Task: estimate the DFT-r2SCAN result for La₂Zn₃Al₅ [P4̄m2].
Answer: La 5d projected DOS at the Fermi level (states/eV per La atom) 0.38, La 4f projected DOS at the Fermi level (states/eV per La atom) 0.073, Zn 3d projected DOS at the Fermi level (states/eV per Zn atom) 0.006 and Al 3p projected DOS at the Fermi level (states/eV per Al atom) 0.16

Q: What does r²SCAN+rVV10 give for cubic BAs(110) covered by trigonal Ta₂C(101̄0)?
A: The minimum atom–atom distance between film and substrate is 2.14 Å and the interface dipole barrier is -0.37 eV.

Task: estimate the r²SCAN+rVV10 result for the tetragonal AlGaAs₂(112) [zincblende (110)]/tetragonal Si₃Ge(112) [diamond structure (110)] interface (remark: not checked against measurements).
Answer: VBM of AlGaAs₂ relative to Si₃Ge -0.42 eV and CBM of AlGaAs₂ relative to Si₃Ge 0.49 eV

Task: estimate the r²SCAN+rVV10 result for CaCl2·6H2O [P321].
Answer: principal EFG component Vzz at the Ca site 0.086 ×10²¹ V/m², EFG asymmetry parameter η at the Ca site 0.00, absolute value of the nuclear quadrupole coupling constant of calcium 0.085 MHz, frequency of the uppermost Ca NQR line 0.018 MHz, principal EFG component Vzz at the Cl site -2.73 ×10²¹ V/m² and EFG asymmetry parameter η at the Cl site 0.00

Task: estimate the r²SCANh result for ScMg3Al5C6 [P31m].
Answer: ion-clamped dielectric constant 7.58, lowest optical phonon frequency at Γ 155 cm-1 and highest optical phonon frequency for q → 0 including the nonanalytic term 815 cm-1

Q: What does DFT-r2SCAN give for ordered CuIn₀.₇₅Al₀.₂₅Se₂ [P1] (remark: signs depend on the cell's orientation)?
A: The e31 component of the piezoelectric stress tensor is 0.00 C/m², the e32 component of the piezoelectric stress tensor is 0.01 C/m², the e33 component of the piezoelectric stress tensor is 0.00 C/m², the e34 component of the piezoelectric stress tensor is 0.00 C/m², the e35 component of the piezoelectric stress tensor is 0.09 C/m² and the e36 component of the piezoelectric stress tensor is -0.05 C/m².

Task: estimate the DFT-r2SCAN result for ordered Hf₀.₅Ti₀.₅O₂ [P2₁2₁2].
Answer: maximum polar-mode LO frequency ωLO 800 cm-1

Q: What does r²SCAN+U shifted to the HSE06 gap give for MgVP2O7 [C2]?
A: The long-wavelength limit of the optical refractive index n∞ is 1.68, the ion-clamped dielectric constant is 2.81, the refractive index at 589 nm is 1.69, the long-wavelength refractive-index anisotropy is 0.012, the double refraction for 589 nm light is 0.012 and the constringence is 68.

Task: estimate the r²SCAN+rVV10 shifted to the HSE06 gap result for Tl2ZrBr4Cl2 [C2/m].
Answer: energy at which direct absorption first reaches 1 per micrometre 3.95 eV, calculated optical absorption onset relative to Eg 0.29 eV, energy at which direct absorption first reaches 10 per micrometre 4.13 eV, 589 nm absorption coefficient due to k-conserving transitions 0.00 per μm and theoretical maximum power conversion efficiency of a 0.5 μm thick solar cell from direct absorption 0.1 %

Task: estimate the DFT-r2SCAN result for BaAl₂Te₄ [P4/nbm].
Answer: net magnetic moment μ 0.00 μB per atom

Task: estimate the DFT-PBEsol result for a (001)-oriented film of Mg₂Pd₂Ga₃ (around 12 Å in thickness, indices relative to the ordered structure's axes).
Answer: work function 4.08 eV

Task: estimate the r²SCAN+rVV10 result for ordered Rb₀.₅K₁.₅CuP [Pm].
Answer: phosphorus 3p occupation number per atom 4.7 and band center ε_3p − E_VBM of occupied P states -1.69 eV